Calculated properties

r2SCAN+rVV10 run on cesium silver telluride Cs4Ag2Te3 (Pm, monoclinic) finished: cell volume V (Z = 1) = 424.4 Å³
DFT-r2SCAN run on hafnium gallium antimonide Hf5GaSb3 (P6_3/mcm, hexagonal) finished: cell volume V (Z = 2) = 367.6 Å³, volume per atom = 20.42 Å³
DFT-r2SCAN run on TbP5O14 (P2_1/c, monoclinic) finished: cell volume V (80 atoms) = 999.2 Å³, volume per atom = 12.49 Å³
DFT-r2SCAN run on yttrium copper manganese oxide YCuMn2O6 (Pmn2_1, orthorhombic) finished: cell volume V (20 atoms) = 201.8 Å³
r2SCAN+rVV10 run on rubidium calcium cerium sulfide Rb4CaCe3S8 (R-3m, rhombohedral) finished: cell volume V (hexagonal axes) = 1378 Å³, number of formula units Z = 3, volume per atom = 28.71 Å³
DFT-r2SCAN run on K2NaCrF6 (Fm-3m) finished: cell volume V (Z = 4) = 558.3 Å³
DFT-PBE run on In4N3F3 (C2, monoclinic) finished: cell volume V = 298.0 Å³, number of atoms in the cell = 20
r2SCAN+U+rVV10 run on thallium chromium bromide TlCr2Br6 (P-31m, trigonal) finished: cell volume V = 275.5 Å³, number of formula units Z = 1
MACE-MPA-0+D3(BJ) (machine-learned potential) run on β-Li3PO4 finished: cell volume V (Z = 2) = 155.6 Å³
DFT-PBEsol run on lanthanum scandium ruthenium oxide LaSc2RuO6 (R3, rhombohedral) finished: cell volume V (hexagonal axes, 30 atoms) = 370.8 Å³, volume per atom = 12.36 Å³
r2SCAN+U run on potassium copper iron fluoride K2Cu3FeF12 (P1, triclinic) finished: cell volume V (Z = 1) = 269.5 Å³
DFT-PBEsol run on GaTa (Cmmm) finished: cell volume V = 64.82 Å³, number of formula units Z = 2
MS1 run on Mg3BN3 (P4/mmm, tetragonal) finished: cell volume V (Z = 1) = 74.88 Å³
r2SCAN+SOC run on Cd4Sb2S (I4/mmm) finished: cell volume V = 389.2 Å³, number of atoms in the cell = 14, volume per atom = 27.80 Å³
DFT-PBEsol run on Zr2Ag2In3Sn (Fmmm) finished: cell volume V = 647.1 Å³, number of atoms in the cell = 32, volume per atom = 20.22 Å³
DFT-r2SCAN run on ZnIr2Se4 (Fd-3m) finished: cell volume V = 1158 Å³, number of formula units Z = 8